formula & symmetry & case & theory & remark & result \\
\hline
BaPtH4 & Immm & - & r²SCAN & without LO-TO splitting & highest-frequency Γ mode without LO–TO splitting 2126 cm⁻¹ \\
K$_2$CaZnBi$_2$ & Ibam & - & r²SCAN+rVV10 & - & EFG V$_{zz}$ (K) -1.20 ×10²¹ V/m²; potassium electric field gradient (EFG) asymmetry parameter 0.26; modulus of the potassium nuclear quadrupole coupling e²Qq/h 1.75 MHz; highest ν$_{NQR}$(K) 0.884 MHz; EFG V$_{zz}$ (Ca) 1.93 ×10²¹ V/m²; calcium electric field gradient (EFG) asymmetry parameter 0.40 \\
Ca$_2$MgIr$_2$ & Immm & - & r²SCAN & - & imaginary part of the interband dielectric function at 3 eV 9.0; imaginary part of the interband dielectric function at 5 eV 4.9 \\
SrPtGe$_3$ & I4mm & +3.6% axial strain in the [001] direction & WC & - & volume 20.6 A^3/atom \\
Tl2HoErSe4 & P2/m & - & r²SCAN+rVV10 & - & electron effective mass along [010] 0.83 m_e; electron effective mass m$_e$* at 5° to [10−1] 0.84 m_e; electron effective mass m$_e$* at 12° to [101] 0.95 m_e \\
Ca$_3$Pd$_2$In$_3$Ge & P-62m & - & r²SCAN & - & average atomic basin volume of calcium from Bader analysis 14.2 Å³; average atomic basin volume of palladium from Bader analysis 29.8 Å³; average atomic basin volume of indium from Bader analysis 26.5 Å³; average atomic basin volume of germanium from Bader analysis 26.0 Å³ \\
C5H3NI2 & Fmm2 & - & r²SCAN+rVV10 shifted to the HSE06 gap & - & photon energy hν at the 1 per micron onset of direct absorption 4.38 eV; computed absorption onset energy minus bandgap 0.52 eV; photon energy hν at the 10 per micron onset of direct absorption 4.43 eV; 589 nm absorption coefficient due to k-conserving transitions 0.00 per μm; ideal solar cell efficiency for a 0.5 μm thick absorber with direct absorption only 0.0 % \\
Ti$_3$CrRh$_2$ & Cmmm & - & r²SCAN & - & DOS(E$_F$) 0.36 per eV per atom \\
C$_{30}$H$_{22}$Cl$_2$CuN$_2$O$_{12}$ & P-1 & - & r²SCAN+rVV10 shifted to the HSE06 gap & - & photon energy hν at the 1 per micron onset of direct absorption 3.78 eV; computed absorption onset energy minus bandgap 0.26 eV; photon energy hν at the 10 per micron onset of direct absorption 4.41 eV; 589 nm absorption coefficient due to k-conserving transitions 0.00 per μm; ideal solar cell efficiency for a 0.5 μm thick absorber with direct absorption only 0.3 % \\
ScNi$_{15}$Al$_4$ & P4/mmm & - & r²SCAN + SOC & - & μ₀M_spin 0.22 T \\
Cr$_4$AgZnS$_8$ & F-43m & - & LDA & doubtful: it includes the strain energy of another functional's geometry & E$_f$ -0.69 eV atom⁻¹ \\
HfCu$_4$Zn & F-43m & -0.5% axial strain in the [110] direction & r²SCAN & - & computed band gap 0.00 eV \\